DFT results

When RbBa3SbO6 [R-3c] is calculated with DFT-r2SCAN, the mean atoms-in-molecules (AIM) basin volume for Rb is 22.9 Å^3, the mean atoms-in-molecules (AIM) basin volume for Ba is 24.7 Å^3, the mean atoms-in-molecules (AIM) basin volume for Sb is 9.3 Å^3 and the mean atoms-in-molecules (AIM) basin volume for O is 15.2 Å^3.
We ran DFT-r2SCAN on Zr2TiAgO [P4/mmm] and found that its mean atoms-in-molecules (AIM) basin volume for Zr is 16.2 Å^3, its mean atoms-in-molecules (AIM) basin volume for Ti is 13.6 Å^3, its mean atoms-in-molecules (AIM) basin volume for Ag is 26.3 Å^3 and its mean atoms-in-molecules (AIM) basin volume for O is 10.1 Å^3.